Calculated properties

At the r2SCAN meta-GGA level, Ti4In2CO (space group P-3m1) shows a unit cell volume (Z = 1) of 117.2 Å³.